Task: estimate the r²SCAN result for Rb4W4O13 in Cmcm.
Answer: formation energy -2.27 eV per atom

Q: What does r²SCAN give for the platinum gallium oxide Pt2Ga2O7 in C2/m?
A: The formation energy is -1.25 eV per atom.

Task: estimate the r²SCAN result for Sc4C2SeS in P-6m2.
Answer: formation energy -1.46 eV per atom

Task: estimate the HSE06 result for the scandium carbide Sc3C in P63/mcm (remark: doubtful: it includes the strain energy of another functional's geometry).
Answer: formation energy -0.33 eV per atom

Q: What does GGA-PBEsol give for Ga4N3P in P3m1?
A: The formation energy is -0.35 eV per atom.

Task: estimate the PET-MAD-S 1.6 (machine-learned potential) result for CdSc4Sb4Se in R3m.
Answer: formation energy -0.70 eV per atom

Q: What does r²SCAN give for the cobalt ruthenium indium carbide Co2RuInC in P4/mmm?
A: The formation energy is 0.06 eV per atom.

Q: What does GGA-PBEsol give for YNi2GeSb in I4mm?
A: The formation energy is -0.67 eV per atom.

Q: What does r²SCAN give for MoGe2 in Pnma?
A: The formation energy is -0.14 eV per atom.

Task: estimate the r²SCAN+rVV10 result for HfMnSb in P4/nmm (remark: doubtful: it includes the strain energy of another functional's geometry).
Answer: formation energy -0.22 eV per atom

Task: estimate the SCAN result for the rhodium aluminum silicide Rh2Al2Si in P-3m1 (remark: doubtful: it includes the strain energy of another functional's geometry).
Answer: formation energy -0.94 eV per atom

Task: estimate the GGA-PBEsol result for Rb2I2BrCl3 in R3m.
Answer: formation energy -1.18 eV per atom

Task: estimate the LDA result for intermetallic Ti3Ir in P4/mmm (remark: doubtful: it includes the strain energy of another functional's geometry).
Answer: formation energy -0.52 eV per atom

Q: What does GGA-PBEsol give for Sn3Zn2CdSe3Te3 in P31m?
A: The formation energy is -0.37 eV per atom.

Q: What does r²SCAN give for the calcium lanthanum silicide CaLa2Si6 in P6/mmm?
A: The formation energy is -0.56 eV per atom.

Q: What does r²SCAN+SOC give for Sc2Se in P63/mmc (remark: doubtful: it includes the strain energy of another functional's geometry)?
A: The formation energy is -1.13 eV per atom.